Computed values

BaDyFe2O5 (Pmma) was studied in DFT (r2SCAN), where its mean-field ordering temperature excluding 4f moments equals 596 K and its θCW without 4f moments equals -512 K.